Calculated properties

Mg1 P2 Sn1 (space group I-42d, No. 122)
functional: r²SCAN, quasi-harmonic to first order
average linear CTE at 300 K (r2SCAN): 4.6 ppm/°C
r2SCAN average linear TEC in the range 300–1000 K: 5.5 ppm/°C
mode-averaged Grüneisen parameter at 300 K calculated with the r²SCAN functional: 0.58
isochoric temperature derivative of pressure at 300 K from r2SCAN: 0.85 MPa/K
linear thermal expansion coefficient along the a axis at 300 K (r2SCAN): 5.0 ppm/°C
r2SCAN lattice thermal expansion coefficient (1/b)(db/dT) at 300 K: 5.0 ppm/°C

Cu1 Mn1 (space group P4/nmm, No. 129)
functional: r²SCAN, quasi-harmonic to first order
average linear CTE at 300 K (r2SCAN): 15.0 ppm/°C
r2SCAN average linear TEC in the range 300–1000 K: 15.8 ppm/°C
mode-averaged Grüneisen parameter at 300 K calculated with the r²SCAN functional: 1.65
isochoric temperature derivative of pressure at 300 K from r2SCAN: 4.99 MPa/K